* Al<sub>2</sub>TiTe<sub>5</sub> (C2/m, No. 12): PET-OMat, harmonic, on a structure that the potential relaxed and DFT didn't ratio of the lowest phonon gap's upper edge to its lower (1 if there is no gap) by a learned potential 1.12, zero-point energy by a learned potential 26.7 meV per atom, vibrational entropy at 298 K by a learned potential 332.8 J/(mol K)
* PbMn<sub>4</sub>O<sub>8</sub> (C2/m, No. 12): a learned potential, harmonic, on a structure that the potential relaxed and DFT didn't ratio of the lowest phonon gap's upper edge to its lower (1 if there is no gap) by a learned potential 1, zero-point energy by a learned potential 65.1 meV per atom, vibrational entropy at 298 K by a learned potential 246 J/(mol K)
* niobium dinitride (NbN<sub>2</sub>) (C2/m, No. 12): PET-MAD, harmonic, on a structure that the potential relaxed and DFT didn't ratio of the lowest phonon gap's upper edge to its lower (1 if there is no gap) by a learned potential 1.04, zero-point energy by a learned potential 79.3 meV per atom, vibrational entropy at 298 K by a learned potential 44.7 J/(mol K)
* Zr<sub>3</sub>Ti<sub>2</sub>Mn<sub>3</sub> (P6/mmm, No. 191): PET-OMat, harmonic, on a structure that the potential relaxed and DFT didn't ratio of the lowest phonon gap's upper edge to its lower (1 if there is no gap) by a learned potential 1, zero-point energy by a learned potential 32.8 meV per atom, vibrational entropy at 298 K by a learned potential 251.2 J/(mol K)
* ZnB2Se4 (No. 82): a learned potential, harmonic, on a structure that the potential relaxed and DFT didn't ratio of the lowest phonon gap's upper edge to its lower (1 if there is no gap) by a learned potential 1.9, zero-point energy by a learned potential 54.0 meV per atom, vibrational entropy at 298 K by a learned potential 177.8 J/(mol K)
* BaPt5In2 (Pnnm): PET-MAD, harmonic, on a structure that the potential relaxed and DFT didn't ratio of the lowest phonon gap's upper edge to its lower (1 if there is no gap) by a learned potential 1, zero-point energy by a learned potential 18.9 meV per atom, vibrational entropy at 298 K by a learned potential 363.2 J/(mol K)
* cesium nitrate (CsNO<sub>3</sub>) (Pmmn, No. 59): a learned potential, harmonic, on a structure that the potential relaxed and DFT didn't ratio of the lowest phonon gap's upper edge to its lower (1 if there is no gap) by a learned potential 4.08, zero-point energy by a learned potential 87.7 meV per atom, vibrational entropy at 298 K by a learned potential 141.0 J/(mol K); vs experiment: CsNO3 (P31): standard entropy = 155 J/(mol K) (298 K)
* CoInSn<sub>2</sub> (C2/m, No. 12): PET-OMat, harmonic, on a structure that the potential relaxed and DFT didn't ratio of the lowest phonon gap's upper edge to its lower (1 if there is no gap) by a learned potential 1, zero-point energy by a learned potential 22.5 meV per atom, vibrational entropy at 298 K by a learned potential 164.0 J/(mol K)
* La<sub>7</sub>In<sub>3</sub>O<sub>2</sub> (Cmmm, No. 65): a learned potential, harmonic, on a structure that the potential relaxed and DFT didn't ratio of the lowest phonon gap's upper edge to its lower (1 if there is no gap) by a learned potential 1.63, zero-point energy by a learned potential 24.8 meV per atom, vibrational entropy at 298 K by a learned potential 498 J/(mol K)
* Pb2InGaTe5 (Pna21): PET-MAD, harmonic, on a structure that the potential relaxed and DFT didn't ratio of the lowest phonon gap's upper edge to its lower (1 if there is no gap) by a learned potential 1.13, zero-point energy by a learned potential 17.5 meV per atom, vibrational entropy at 298 K by a learned potential 450.9 J/(mol K)
* DyTiSbO<sub>6</sub> (P312, No. 149): a learned potential, harmonic, on a structure that the potential relaxed and DFT didn't ratio of the lowest phonon gap's upper edge to its lower (1 if there is no gap) by a learned potential 1.06, zero-point energy by a learned potential 71.1 meV per atom, vibrational entropy at 298 K by a learned potential 164.7 J/(mol K)
* HfZr<sub>2</sub>N<sub>4</sub> (Pnma, No. 62): PET-MAD, harmonic, on a structure that the potential relaxed and DFT didn't ratio of the lowest phonon gap's upper edge to its lower (1 if there is no gap) by a learned potential 1, zero-point energy by a learned potential 69.0 meV per atom, vibrational entropy at 298 K by a learned potential 131.6 J/(mol K)